Calculated properties

Within r2SCAN, V2FeRh3 (space group Cmmm) is found to have a real part ε1 of the complex permittivity for 633 nm light of -2.8 and an absorptive part ε2 of the complex permittivity for 633 nm light of 44. Ta2NbPd8 (space group C2/m) was studied in r2SCAN, where its real part ε1 of the complex permittivity for 633 nm light equals 9.7 and its absorptive part ε2 of the complex permittivity for 633 nm light equals 27. Within r2SCAN, Au4SnSb3 (space group Imm2, No. 44) is found to have a real part ε1 of the complex permittivity for 633 nm light of -17 and an absorptive part ε2 of the complex permittivity for 633 nm light of 20. SrIrSn2Ge (space group I4mm, No. 107) was studied in r2SCAN, where its real part ε1 of the complex permittivity for 633 nm light equals -1.7 and its absorptive part ε2 of the complex permittivity for 633 nm light equals 18.